Calculated properties

tetragonal BaBi$_2$Zn$_2$ (I4/mmm); r2SCAN meta-GGA; density 7.73 g/cm³; energy above competing phases 50 meV/atom; cohesive energy 2.35 eV/atom; states at Fermi level 0.081 per eV per atom
cubic Au$_5$Gd$_4$Sn$_3$ (P$\bar{4}$3m); r2SCAN meta-GGA; density 10.69 g/cm³; energy above competing phases 89 meV/atom; cohesive energy 4.39 eV/atom; states at Fermi level 0.36 per eV per atom
monoclinic Cl$_3$CrCs (C2/c); r2SCAN+rVV10; density 3.57 g/cm³; energy above competing phases -10 meV/atom; cohesive energy 3.58 eV/atom
BiI2Br (Pnma); r2SCAN+D4; density 5.39 g/cm³; energy above competing phases 37 meV/atom
tetragonal Mn$_4$O$_8$Sr (I4/m); r2SCAN+U; density 5.20 g/cm³; energy above competing phases 53 meV/atom; states at Fermi level 0.17 per eV per atom
hexagonal CuS$_6$TaW$_2$ (P6$_3$/mcm); r2SCAN+rVV10; density 7.93 g/cm³; energy above competing phases 43 meV/atom; cohesive energy 5.67 eV/atom
In2S3 (R-3c); r2SCAN meta-GGA; density 4.85 g/cm³; energy above competing phases 21 meV/atom; cohesive energy 3.48 eV/atom [experiment: In2S3 (I41/amd): density 4.63 g/cm³, cohesive energy 3.45 eV per atom (heats of formation)]
cubic P$_3$Pd (Im$\bar{3}$); r2SCAN meta-GGA; density 4.84 g/cm³; energy above competing phases 81 meV/atom; cohesive energy 3.86 eV/atom; states at Fermi level 0.48 per eV per atom [experiment: density 5.787 g/cm³ (x-ray)]
U3Bi2N2 (I4/mmm); GGA-PBE; density 12.60 g/cm³; energy above competing phases 36 meV/atom; cohesive energy 5.67 eV/atom; states at Fermi level 1.44 per eV per atom
AcPd2Bi (Fm-3m); r2SCAN meta-GGA; density 11.28 g/cm³; energy above competing phases 148 meV/atom; cohesive energy 4.19 eV/atom; states at Fermi level 0.30 per eV per atom
rhombohedral Ba$_2$IN (R$\bar{3}$m); r2SCAN+rVV10; density 5.52 g/cm³; cohesive energy 3.99 eV/atom
monoclinic KNaO$_6$V$_2$ (C2); r2SCAN meta-GGA; density 2.78 g/cm³; energy above competing phases 33 meV/atom; cohesive energy 5.33 eV/atom
orthorhombic CsIO$_3$ (Pmn2$_1$); r2SCAN meta-GGA; density 4.96 g/cm³; cohesive energy 3.11 eV/atom [experiment: CsIO3 (cubic, Pm-3m): density 4.85 g/cm³]
orthorhombic MgP$_2$Sr$_2$ (Cmc2$_1$); r2SCAN+rVV10; density 3.26 g/cm³; energy above competing phases -26 meV/atom; cohesive energy 3.80 eV/atom
EuVO2N (P4/mmm); r2SCAN meta-GGA; density 7.41 g/cm³; energy above competing phases 107 meV/atom; cohesive energy 5.82 eV/atom; states at Fermi level 0.83 per eV per atom
trigonal BCsF$_5$Rb (P3m1); GGA-PBEsol; density 3.63 g/cm³